compound	space group	method	result
Y4AgSe3	Cmmm	DFT-r2SCAN	elastic constant (C11) 110 GPa; elastic constant (C12) 31.6 GPa; elastic constant (C13) 79.8 GPa; elastic constant (C22) 159 GPa; elastic constant (C23) 23.5 GPa; elastic constant (C33) 124 GPa
La8Ir4Ag	C2/m	DFT-r2SCAN	elastic constant (C46) 1.1 GPa
CaMn4O6	P21	r2SCAN+U and HSE06	elastic constant (C46) -6.1 GPa
orthorhombic LaYRhPt	#38	DFT-r2SCAN	elastic constant (C11) 119 GPa; elastic constant (C12) 88.9 GPa; elastic constant (C13) 95.1 GPa; elastic constant (C22) 115 GPa; elastic constant (C23) 60.5 GPa; elastic constant (C33) 145 GPa
triclinic Sr3IrO6	#1	DFT-r2SCAN	elastic constant (C44) 53.7 GPa; elastic constant (C55) 38.0 GPa; elastic constant (C66) 55.0 GPa; elastic constant (C14) -2.5 GPa; elastic constant (C15) -1.6 GPa; elastic constant (C16) 5.9 GPa
KLi4NbO5	P-1	DFT-r2SCAN	elastic constant (C11) 207 GPa; elastic constant (C12) 48.2 GPa; elastic constant (C13) 45.7 GPa; elastic constant (C22) 151 GPa; elastic constant (C23) 30.0 GPa; elastic constant (C33) 112 GPa
EuBr2	P4/n	r2SCAN+rVV10	elastic constant (C16) 1.6 GPa
Pd2Ag5	C2/m	DFT-r2SCAN	elastic constant (C11) 177 GPa; elastic constant (C12) 111 GPa; elastic constant (C13) 85.9 GPa; elastic constant (C22) 154 GPa; elastic constant (C23) 108 GPa; elastic constant (C33) 179 GPa
monoclinic PrTaO4	#14	DFT-r2SCAN	elastic constant (C11) 197 GPa; elastic constant (C12) 90.7 GPa; elastic constant (C13) 84.1 GPa; elastic constant (C22) 295 GPa; elastic constant (C23) 133 GPa; elastic constant (C33) 280 GPa
cubic Zr4Ir2N	#227	DFT-r2SCAN	elastic constant (C11) 327 GPa; elastic constant (C12) 130 GPa; elastic constant (C44) 68.5 GPa
tetragonal Zr6MnCu	#139	DFT-r2SCAN	elastic constant (C11) 140 GPa; elastic constant (C12) 69.0 GPa; elastic constant (C13) 80.8 GPa; elastic constant (C33) 119 GPa; elastic constant (C44) 54.5 GPa; elastic constant (C66) 39.1 GPa
monoclinic La3Pd3Al8	#12	DFT-r2SCAN	elastic constant (C11) 162 GPa; elastic constant (C12) 57.6 GPa; elastic constant (C13) 39.3 GPa; elastic constant (C22) 167 GPa; elastic constant (C23) 65.5 GPa; elastic constant (C33) 156 GPa
orthorhombic Fe2NiPt6	#69	DFT-r2SCAN	elastic constant (C44) 99.3 GPa; elastic constant (C55) 142 GPa; elastic constant (C66) 106 GPa
CaMgSi2O6	C2/c	DFT-r2SCAN	elastic constant (C46) 5.9 GPa
monoclinic BaMn2O4	#11	r2SCAN+U	elastic constant (C11) 283 GPa; elastic constant (C12) 55.1 GPa; elastic constant (C13) 64.1 GPa; elastic constant (C22) 110 GPa; elastic constant (C23) 58.1 GPa; elastic constant (C33) 217 GPa
monoclinic NdTaO4	#14	DFT-r2SCAN	elastic constant (C44) 116 GPa; elastic constant (C55) 59.3 GPa; elastic constant (C66) 9.3 GPa; elastic constant (C15) 8.0 GPa; elastic constant (C25) 16.3 GPa; elastic constant (C35) -12.1 GPa
orthorhombic Y2ZnSi3	#44	DFT-r2SCAN	elastic constant (C44) 72.8 GPa; elastic constant (C55) 69.6 GPa; elastic constant (C66) 67.9 GPa
tetragonal SmRu2Ge2	#139	DFT-r2SCAN	elastic constant (C11) 236 GPa; elastic constant (C12) 109 GPa; elastic constant (C13) 93.7 GPa; elastic constant (C33) 208 GPa; elastic constant (C44) 63.9 GPa; elastic constant (C66) 94.4 GPa
tetragonal Ba2Ca4Bi3F2	#139	r2SCAN+rVV10	elastic constant (C11) 74.1 GPa; elastic constant (C12) 31.3 GPa; elastic constant (C13) 19.5 GPa; elastic constant (C33) 71.6 GPa; elastic constant (C44) 21.9 GPa; elastic constant (C66) 42.3 GPa
MgInF3	C2/m	r2SCAN+rVV10	elastic constant (C11) 53.3 GPa; elastic constant (C12) 16.9 GPa; elastic constant (C13) 5.2 GPa; elastic constant (C22) 100 GPa; elastic constant (C23) 17.9 GPa; elastic constant (C33) 29.2 GPa
monoclinic Ba3CrTa2O9	#12	r2SCAN+U	elastic constant (C11) 223 GPa; elastic constant (C12) 89.8 GPa; elastic constant (C13) 81.3 GPa; elastic constant (C22) 291 GPa; elastic constant (C23) 92.5 GPa; elastic constant (C33) 269 GPa
tetragonal Fe2Co3	#139	DFT-r2SCAN	elastic constant (C11) 313 GPa; elastic constant (C12) 146 GPa; elastic constant (C13) 145 GPa; elastic constant (C33) 317 GPa; elastic constant (C44) 154 GPa; elastic constant (C66) 153 GPa
tetragonal CaSc4Zn5	#123	DFT-r2SCAN	elastic constant (C11) 106 GPa; elastic constant (C12) 52.4 GPa; elastic constant (C13) 51.0 GPa; elastic constant (C33) 110 GPa; elastic constant (C44) 60.2 GPa; elastic constant (C66) 68.3 GPa
tetragonal Ba2AgZn3Al4	#115	DFT-r2SCAN	elastic constant (C11) 102 GPa; elastic constant (C12) 15.1 GPa; elastic constant (C13) 42.0 GPa; elastic constant (C33) 73.5 GPa; elastic constant (C44) 33.6 GPa; elastic constant (C66) 23.3 GPa